Computed values

We ran DFT-r2SCAN on Ba3GeO5 (space group P4/ncc) and found that its STH level depth is 1.34 eV, its self-trapping energy E_ST of a hole is 0.56 eV and its depth of the self-trapped hole level on O is 1.34 eV.

When calcite-type indium orthoborate (space group R-3c) is calculated with r2SCAN+rVV10, the STH level depth is 1.41 eV and the self-trapping energy E_ST of a hole is 0.462 eV.

We ran DFT-r2SCAN on Zn2Ga2O5 (space group R3m) and found that its STH level depth is 1.07 eV and its self-trapping energy E_ST of a hole is 0.34 eV.